## Hg3Sb2S2Cl8 [C2/m]
r2SCAN+D3(BJ) results
unit-cell volume (30 atoms): 797.6 Å³

## Co4WNb5 [P4/mmm]
PET-OMat-S (machine-learned potential) results
remark: doubtful: it relaxed to a cell whose proportions differ from the given one's by over 8%
unit-cell volume (10 atoms): 152.9 Å³

## Zn2AcPAs2N2 [Fmm2]
PBEsol results
unit-cell volume: 540.2 Å³
number of formula units Z: 4

## diboron trisulfide-I
r2SCAN results
unit-cell volume (40 atoms): 852.0 Å³

## strontia (SrO) [P63/mmc]
rigid-ion Morse (force field) results
unit-cell volume (Z = 2): 68.67 Å³

## RuMnLiCl6 [P312]
r2SCAN+U+rVV10 results
unit-cell volume: 193.3 Å³
number of formula units Z: 1
volume per atom: 21.48 Å³

## MoTaN2 [P-6m2]
PBE results
unit-cell volume: 83.93 Å³
number of atoms in the cell: 8

## Pb2LaPO6 [Fm-3m]
MACE-MPA-0 (machine-learned potential) results
unit-cell volume (40 atoms): 547.8 Å³
volume per atom: 13.69 Å³

## Pt2VSe6 [P-3m1]
rev-vdW-DF2 results
unit-cell volume: 187.3 Å³
number of atoms in the cell: 9

## FeB-type hafnium monosilicide [Pnma]
PBE results
unit-cell volume (Z = 4): 137.2 Å³

## LuCo [P21/m]
HSE06 results
remark: doubtful: it relaxed to a cell whose proportions differ from the given one's by over 8%
unit-cell volume: 74.57 Å³
number of atoms in the cell: 4

## MnRbF4 [R-3]
PBE results
unit-cell volume (hexagonal axes, 54 atoms): 963.4 Å³

## Ti2NdRbO6 [P4/mmm]
r2SCAN results
unit-cell volume: 154.5 Å³
number of atoms in the cell: 10
volume per atom: 15.45 Å³

## As4O9 [R-3m]
r2SCANh results
unit-cell volume (hexagonal axes): 890.8 Å³
number of atoms in the cell: 78

## gallium orthotantalate (GaTaO4) [I41/amd]
PET-OMAD-S (machine-learned potential) results
unit-cell volume: 264.4 Å³
number of atoms in the cell: 24

## ScYbSb4 [Amm2]
PET-OMat-S (machine-learned potential) results
unit-cell volume (12 atoms): 307.8 Å³

## Cu2Ge [P63/mmc]
r2SCAN results
unit-cell volume (6 atoms): 79.74 Å³
volume per atom: 13.29 Å³

## TaSrNO2 [Pmc21]
AM05 results
unit-cell volume: 131.6 Å³
number of atoms in the cell: 10
volume per atom: 13.16 Å³

## rock-salt LuS [Fm-3m]
PBEsol results
unit-cell volume: 149.8 Å³
number of atoms in the cell: 8

## ordered Hg0.5Cd0.5Te [R3m]
HSEsol results
unit-cell volume (hexagonal axes): 407.4 Å³
number of atoms in the cell: 12

## PdMg3 [P63/mmc]
PBE results
unit-cell volume: 158.5 Å³
number of atoms in the cell: 8
volume per atom: 19.81 Å³

## Nb3TaAs2P2 [Cm]
PBEsol results
unit-cell volume: 261.0 Å³
number of formula units Z: 2
volume per atom: 16.31 Å³

## V3IrN [Pm-3m]
r2SCAN results
unit-cell volume: 59.00 Å³
number of formula units Z: 1

## LaPdIn2Si [Imm2]
HSE06 results
unit-cell volume (Z = 2): 221.0 Å³

## Ca2LiIO6 [P21/c]
r2SCAN results
unit-cell volume: 234.4 Å³
number of atoms in the cell: 20

## NiSb2Se4 [C2/m]
r2SCAN+rVV10 results
unit-cell volume (28 atoms): 693.8 Å³

## Rh6FeMn5 [Immm]
r2SCAN results
unit-cell volume (Z = 2): 333.8 Å³

## CrHoB4 [Cmmm]
PBE results
unit-cell volume: 232.3 Å³
number of formula units Z: 4

## rock-salt ErSb [Fm-3m]
PET-OMat-S (machine-learned potential) results
unit-cell volume: 233.3 Å³
number of formula units Z: 4

## AlZn2AgSc4 [C2]
r2SCAN results
unit-cell volume (48 atoms): 920.7 Å³

## Ga8HgAu2Gd3 [Immm]
PBE+U results
unit-cell volume (Z = 2): 562.5 Å³

## Li2AgSn2 [I41/amd]
r2SCAN results
unit-cell volume: 431.0 Å³
number of atoms in the cell: 20